compound & space group & theory & result \\
\hline
CsLaCuO$_{3}$ & C2/m, no. 12 & r2SCAN meta-GGA & E(VB) − E(VB−1) in the spin channel of the valence-band maximum 0.00 eV \\
PbCo$_{2}$(AsO$_{4}$)$_{2}$ & R$\bar{3}$, no. 148 & r²SCAN+U & E(VB) − E(VB−1) in the spin channel of the valence-band maximum 0.00 eV \\
Ba$_{2}$Sr$_{6}$MnTi$_{7}$O$_{24}$ & Cmm2, no. 35 & r²SCAN+U & E(VB) − E(VB−1) in the spin channel of the valence-band maximum 0.00 eV \\
Sr2NdCu2GaO7 & Ima2 & r2SCAN meta-GGA & E(VB) − E(VB−1) in the spin channel of the valence-band maximum 0.00 eV \\
Rb$_{4}$RhO$_{4}$ & I4/m, no. 87 & r2SCAN meta-GGA & E(VB) − E(VB−1) in the spin channel of the valence-band maximum 0.26 eV \\
Rb$_{2}$PbPdBr$_{6}$ & Fm$\bar{3}$m, no. 225 & r²SCAN+rVV10 & E(VB) − E(VB−1) in the spin channel of the valence-band maximum 0.55 eV \\
RbEuZrF$_{7}$ & Cmcm, no. 63 & r2SCAN meta-GGA & E(VB) − E(VB−1) in the spin channel of the valence-band maximum 0.00 eV \\
NaMoTeO$_{6}$ & P$\bar{3}$1c, no. 163 & r2SCAN meta-GGA & E(VB) − E(VB−1) in the spin channel of the valence-band maximum 0.00 eV \\
PbCu$_{2}$MnCl$_{6}$ & R$\bar{3}$, no. 148 & r²SCAN+U & E(VB) − E(VB−1) in the spin channel of the valence-band maximum 0.00 eV \\
Ba2CaCuFe2F14 & C2/c & r²SCAN+U & E(VB) − E(VB−1) in the spin channel of the valence-band maximum 0.00 eV; energy distance to the opposite-spin VBM 0.84 eV \\
C$_{12}$H$_{8}$N$_{4}$NiO$_{2}$ & P2$_{1}$/c, no. 14 & r²SCAN+rVV10 & E(VB) − E(VB−1) in the spin channel of the valence-band maximum 0.00 eV \\
Mg$_{2}$Al$_{3}$TiS$_{8}$ & R$\bar{3}$m, no. 166 & r2SCAN meta-GGA & E(VB) − E(VB−1) in the spin channel of the valence-band maximum 1.34 eV \\